First-principles data

With r2SCAN with spin–orbit coupling, we obtain for YNi4Pt [Cmmm] a μ_orb of Pt (spins ∥ c) of 0.038 Bohr magnetons and an orbital moment of Pt for a-axis magnetisation of 0.049 Bohr magnetons.
With r2SCAN meta-GGA, we obtain for Sn2SbO6 [P42/mnm] a Fermi-level DOS projected onto Sn 5s orbitals (per eV per Sn atom) of 0.044, a Fermi-level DOS projected onto Sn 5p orbitals (per eV per Sn atom) of 0.048, a Fermi-level DOS projected onto Sb 5s orbitals (per eV per Sb atom) of 0.76, a Fermi-level DOS projected onto Sb 5p orbitals (per eV per Sb atom) of 0.013 and a Fermi-level DOS projected onto O 2p orbitals (per eV per O atom) of 0.16.